Computed values

La4GePTe2 (space group P2/m); r²SCAN; unit-cell volume 255.3 Å³; number of formula units Z 1; volume per atom 31.92 Å³
Mg2Pd4InSb (space group No. 166); r²SCAN; conventional cell volume (hexagonal axes) 403.0 Å³; number of atoms in the cell 24